Computed values

Li2Mn2As2H in No. 139 | r²SCAN | states at the Fermi level per eV per atom of its element (Mn 3d): 0.42 | states at the Fermi level per eV per atom of its element (As 4s): 0.015 | states at the Fermi level per eV per atom of its element (As 4p): 0.37 | states at the Fermi level per eV per atom of its element (H 1s): 0.047
K2WO4 in C2/m | r2SCAN+U | formation energy: -2.3 eV per atom; vs measured: formation enthalpy = -1580 kJ/mol, or -2.339 eV/atom (monoclinic)
GaTe (gallium telluride) in No. 160 | HSE | calculated layer band gap: 2.25 eV
Tl3CdFe2F9 in C2 | HSE | sizes of the largest moments within atomic spheres (Fe): 3.46 μB
GeTeF6 in No. 148 | CHGNet 0.3.0 (machine-learned potential) | volume: 18 Å³ per atom
TaS2 (tantalum disulfide) in No. 166 | r2SCAN+rVV10 | width of hyperbolic range: 0.51 eV | mean interband ε2 from 800 to 2500 nm: 4.4
SrPtSbO6 in No. 149 | r²SCAN | rms displacement along one axis at 0 K (Sr): 0.042 Å | rms displacement along one axis at 0 K (Pt): 0.028 Å | rms displacement along one axis at 0 K (Sb): 0.033 Å | rms displacement along one axis at 0 K (O): 0.058 Å
NiF3 (nickel trifluoride) in No. 12 | r2SCAN+U+rVV10 | electrons per atom (filled shells, Ni 3d): 7.9 | band centre from the valence band top (filled shells, Ni 3d): -3.05 eV | electrons per atom (filled shells, F 2p): 5.5 | band centre from the valence band top (filled shells, F 2p): -2.76 eV
EuCu6P2 in No. 123 | r²SCAN | permittivity at 633 nm (ε1): -3.2 | permittivity at 633 nm (ε2): 12
Zr2InC MAX phase in No. 194 | SCAN | formation energy: -0.9 eV per atom
Ca2AgO6I in R3 | GGA-PBEsol (remark: doubtful) | hole mass (harmonic mean over directions): 4.052 m_e
2H-copper scandium oxide in No. 194, C_O defect, growth conditions most conducive to defect formation | r2SCAN with HSE06 band edges (remark: further charges may be stable) | formation energy with Fermi level in mid gap: 7.36 eV